{"formula": "La4ZnGeO", "sg": "Cmcm", "xc": "r2SCAN", "width of hyperbolic range [eV]": 0.00, "mean interband ε2 from 800 to 2500 nm": 30}